DFT results

r²SCAN+rVV10 run on a-BC (atomic ratio B:C = 42:58, 1.859 g/cc) (remark: a learned potential made the glass) finished: pressure = -4.8 GPa
r²SCAN+rVV10 run on a-SiCN:H (60 at.% Si, 10 at.% C, 11 at.% N and 19 at.% H, 2.290 g/cc) (remark: a learned potential made the glass; the alloy has partly unmixed) finished: pressure = 0.3 GPa
r²SCAN+rVV10 run on a-B7N3 (2.633 g/cc) (remark: a learned potential made the glass) finished: pressure = -1.0 GPa